Calculated properties

We ran r2SCAN+U on BaCoNb2O8 (space group P-1) (600 K) and found that its κ_L is 1.1 W m-1 K-1, its phonon thermal conductivity of the isotopically pure crystal is 1.1 W m-1 K-1, its κ_ph with boundary scattering for 100 nm grains is 1.1 W m-1 K-1, its lattice thermal diffusivity is 0.43 mm²/s, its constant-volume heat capacity is 2.60 MJ/(m³ K) and its heat-capacity-weighted anharmonic phonon linewidth as a percentage of frequency is 7.7.
When Sr4TeSe3 (space group P2/c) (at 600 K) is calculated with r2SCAN+rVV10, the κ_L is 3.0 W m-1 K-1, the phonon thermal conductivity of the isotopically pure crystal is 3.0 W m-1 K-1, the κ_ph with boundary scattering for 100 nm grains is 2.3 W m-1 K-1, the lattice thermal diffusivity is 2.3 mm²/s, the constant-volume heat capacity is 1.28 MJ/(m³ K) and the heat-capacity-weighted anharmonic phonon linewidth as a percentage of frequency is 2.4.
We ran r2SCAN+U on ZnMnO(PO4) (space group C2/c) (300 K) and found that its κ_ph ∥ a is 2.2 W m-1 K-1, its phonon thermal conductivity along b is 1.4 W m-1 K-1 and its κ_lat (c axis) is 2.1 W m-1 K-1.
We ran DFT-r2SCAN on MgAl10O16 (space group R3m) (at 300 K) and found that its κ_L is 26 W m-1 K-1, its phonon thermal conductivity of the isotopically pure crystal is 26 W m-1 K-1, its κ_ph with boundary scattering for 100 nm grains is 13 W m-1 K-1, its lattice thermal diffusivity is 9.0 mm²/s, its constant-volume heat capacity is 2.86 MJ/(m³ K) and its heat-capacity-weighted anharmonic phonon linewidth as a percentage of frequency is 0.81.
We ran r2SCAN+rVV10 on Ba2BiFeS5 (space group Pnma) (300 K) and found that its κ_L is 1.5 W m-1 K-1, its phonon thermal conductivity of the isotopically pure crystal is 1.5 W m-1 K-1, its κ_ph with boundary scattering for 100 nm grains is 1.0 W m-1 K-1, its lattice thermal diffusivity is 1.0 mm²/s, its constant-volume heat capacity is 1.46 MJ/(m³ K) and its heat-capacity-weighted anharmonic phonon linewidth as a percentage of frequency is 2.4.
We ran DFT-r2SCAN on BaTb2O4 (space group Pnma) (600 K) and found that its κ_ph ∥ a is 2.2 W m-1 K-1, its phonon thermal conductivity along b is 4.2 W m-1 K-1 and its κ_lat (c axis) is 1.9 W m-1 K-1.
When low-temperature libethenite (Cu2(PO4)(OH)) (300 K) is calculated with DFT-r2SCAN, the κ_L is 1.1 W m-1 K-1, the phonon thermal conductivity of the isotopically pure crystal is 1.1 W m-1 K-1, the κ_ph with boundary scattering for 100 nm grains is 1.0 W m-1 K-1 and the constant-volume heat capacity is 2.44 MJ/(m³ K).
When SnMoO2 (space group P2/c) (at 600 K) is calculated with r2SCAN+U+rVV10 (remark: metallic, and in good metals electrons carry most of the heat; the lattice part leaves out scattering by electrons, so may be too high), the κ_ph ∥ a is 2.4 W m-1 K-1, the phonon thermal conductivity along b is 3.5 W m-1 K-1 and the κ_lat (c axis) is 3.8 W m-1 K-1.